Computed values

r²SCAN predicts that orthorhombic InAu4Mg in Cmmm has an unscreened free-carrier plasma energy ħω_p of 7.83 eV, a lowest bare plasma energy over all polarisations of 7.60 eV, a Q_LSP (−ε′/ε″) at 633 nm of 1.8, a solar absorptivity of the opaque material of 22 %, a visible light transmittance of a 10 nm film of 35 % and an energy width ΔE of the hyperbolic window of 0.00 eV.

r²SCAN+rVV10 gives cubic Bi3Ba in Pm-3m an unscreened free-carrier plasma energy ħω_p of 6.28 eV, a lowest plasmon energy of 10.50 eV, a Q_LSP (−ε′/ε″) at 633 nm of 1.1, a solar absorptivity of the opaque material of 25 %, a visible light transmittance of a 10 nm film of 28 % and a mean imaginary part of the interband dielectric function from 800 to 2500 nm of 46.